Formula, Symmetry, Case, measured, Method, Lowest direct r2SCAN+G0W0 bandgap [eV], Difference between the direct and fundamental band gaps (G0W0 from r2SCAN) [eV]
zinc-blende CdTe, F-43m, -, band gap = 1.56 eV (bulk), G0W0 from r²SCAN, 1.80, 0.00
As2TeSe2, C2/m, start: r²SCAN, -, G0W0 from r²SCAN, 1.33, 0.17